Calculated properties

1. SrRh3Ge2 (Imma): r2SCAN magnetic moment 0.00 μB/formula unit